With DFT-r2SCAN, we obtain for Y$_3$SiC (Pm-3m) a unit cell volume (5 atoms) of 110.4 Å³.
With DFT-r2SCAN, we obtain for VHf2TaSi4 (Pmmm) a unit cell volume of 126.0 Å³, a number of formula units Z of 1 and a volume per atom of 15.74 Å³.
With PET-OMat-S (machine-learned potential), we obtain for CsSnBi intermetallic (P6$_3$mc) a unit cell volume of 273.5 Å³, a number of atoms in the cell of 6 and a volume per atom of 45.58 Å³.
Calculations on cristobalite-type AlPO4 (I-4) with PET-OMat-S (machine-learned potential) yield a volume of the unit cell (12 atoms) of 193.1 Å³.
With r2SCAN+rVV10, we obtain for theta-aluminum(III) oxide a volume of the conventional unit cell (Z = 4) of 186.2 Å³.
With DFT (LDA), we obtain for Al5BN6 (P3m1) a volume of the unit cell of 114.9 Å³ and a number of formula units Z of 1.
With DFT-r2SCAN, we obtain for ScZr$_2$Au intermetallic (Immm) a conventional cell volume of 168.2 Å³ and a number of formula units Z of 2.
Calculations on BiCo$_2$GaO$_5$ (bismuth cobalt gallium oxide) (P2$_1$/c) with HSE06+D3 yield a unit cell volume (Z = 4) of 465.1 Å³ and a volume per atom of 12.92 Å³.
With DFT-HSE06, we obtain for DyWB4 (Pbam) a volume of the unit cell of 251.5 Å³ and a number of atoms in the cell of 24.
Calculations on W$_6$Os$_7$ intermetallic (R-3m) with PET-OMat-S (machine-learned potential) yield a conventional cell volume (hexagonal axes) of 610.5 Å³ and a number of atoms in the cell of 39.
With PET-OMAD-S (machine-learned potential), we obtain for YSc$_3$In$_3$N$_7$ (yttrium scandium indium nitride) (R3m) a unit-cell volume (hexagonal axes) of 511.9 Å³, a number of formula units Z of 3 and a volume per atom of 12.19 Å³.
With DFT-PBEsol, we obtain for Y3Sc2InN6 (Cm) a volume of the conventional unit cell (Z = 2) of 311.6 Å³.
With DFT-r2SCAN, we obtain for Ga$_4$NPAs$_2$ (P-4m2) a unit cell volume (8 atoms) of 150.8 Å³ and a volume per atom of 18.84 Å³.
Calculations on FeVMoO$_7$ (iron vanadium molybdenum oxide) (P-1) with r2SCANh yield a unit cell volume (Z = 2) of 284.2 Å³.
Calculations on ZrSnSe2Te2 (P-3m1) with rev-vdW-DF2 yield a unit cell volume (6 atoms) of 167.7 Å³ and a volume per atom of 27.95 Å³.
With DFT-PBEsol, we obtain for NbCoP (niobium cobalt phosphide) (P-62m) a conventional cell volume (Z = 3) of 112.7 Å³ and a volume per atom of 12.52 Å³.
Calculations on ErIrSi$_3$ (erbium iridium silicide) (I4mm) with DFT-r2SCAN yield a volume of the conventional unit cell (10 atoms) of 169.9 Å³ and a volume per atom of 16.99 Å³.
With DFT-r2SCAN, we obtain for V$_3$Rh$_5$ intermetallic (Amm2) a unit cell volume (Z = 2) of 215.7 Å³.
Calculations on ZrNb$_2$WC$_4$ (zirconium niobium tungsten carbide) (C2/m) with DFT-HSE06 yield a cell volume V (Z = 2) of 178.9 Å³ and a volume per atom of 11.18 Å³.
Calculations on BaSrHf2O6 (Cmmm) with SevenNet-l3i5 (machine-learned potential) yield a unit cell volume of 289.8 Å³ and a number of formula units Z of 2.
With r2SCAN+rVV10, we obtain for LiTe2 (I4/mmm) a volume of the unit cell of 169.5 Å³, a number of formula units Z of 2 and a volume per atom of 28.25 Å³.
Calculations on N (P63/mmc) with r2SCAN+D3(BJ) (remark: doubtful: two programs disagree under rev-vdW-DF2) yield a unit cell volume (4 atoms) of 80.42 Å³ and a volume per atom of 20.10 Å³.
With DFT-r2SCAN, we obtain for InAl$_3$AsBi$_3$ (Amm2) a unit-cell volume of 499.0 Å³ and a number of atoms in the cell of 16.
With DFT-r2SCAN, we obtain for Co$_2$SbAs (Pmmn) a volume of the unit cell of 120.6 Å³, a number of formula units Z of 2 and a volume per atom of 15.07 Å³.
Calculations on Ti$_3$NbSi$_8$ (titanium niobium silicide) (Amm2) with DFT-r2SCAN yield a unit cell volume (24 atoms) of 344.6 Å³ and a volume per atom of 14.36 Å³.
With PET-OMat-S (machine-learned potential), we obtain for In$_2$Al$_2$SbAs$_2$P (Pmm2) a conventional cell volume of 216.8 Å³ and a number of formula units Z of 1.
Calculations on HfSn$_3$O$_8$ (hafnium tin oxide) (Pmmm) with DFT-r2SCAN yield a unit-cell volume of 146.8 Å³ and a number of formula units Z of 1.
Calculations on B$_4$Se$_4$ClF$_3$ (Amm2) with HSE06+D3 yield a volume of the conventional unit cell of 556.8 Å³ and a number of formula units Z of 2.
With DFT-r2SCAN, we obtain for Ca$_3$Ga$_4$ intermetallic (Immm) a conventional cell volume of 346.4 Å³, a number of atoms in the cell of 14 and a volume per atom of 24.74 Å³.
With DFT-PBE, we obtain for SiB2O5 (P21) a unit cell volume of 159.8 Å³, a number of atoms in the cell of 16 and a volume per atom of 9.990 Å³.
With r2SCAN+U+rVV10, we obtain for AgMnCl$_3$ (silver manganese chloride) (R-3) a cell volume V (hexagonal axes) of 660.3 Å³ and a number of formula units Z of 6.
With HSEsol, we obtain for aluminium monotelluride (Fm-3m) a unit cell volume (Z = 4) of 191.6 Å³.